Simulation summary

r²SCAN predicts that CaPd₃P [P4/nmm, #129] has a states at the Fermi level of 0.44 per eV per atom. r²SCAN gives Nd₃Ni₆Si₂ [Im3̄m, #229] a states at the Fermi level of 0.38 per eV per atom. r²SCAN gives SrFe₂Ge₂ [C2/m, #12] a states at the Fermi level of 0.38 per eV per atom. r²SCAN gives CaAcOsO6 [P312] a states at the Fermi level of 0.55 per eV per atom. r²SCAN predicts that SrPdAl₁₁ [C2/m, #12] has a states at the Fermi level of 0.34 per eV per atom. r2SCAN+U gives VW₄O₁₂ [Fmmm, #69] a states at the Fermi level of 0.069 per eV per atom. r²SCAN gives Hf₂Ni₂Al [Cmmm, #65] a states at the Fermi level of 0.62 per eV per atom. r²SCAN predicts that WRu₂Pt [P4/mmm, #123] has a states at the Fermi level of 0.40 per eV per atom. r²SCAN gives CaLa4Ga5 [P4/mmm] a states at the Fermi level of 0.50 per eV per atom. r²SCAN predicts that Ti2S3 [P-31c] has a states at the Fermi level of 0.60 per eV per atom. r²SCAN gives Rh₂CdGa [P4/mmm, #123] a states at the Fermi level of 0.32 per eV per atom. r²SCAN predicts that SrSc₄Ag₅ [P4/mmm, #123] has a states at the Fermi level of 0.68 per eV per atom.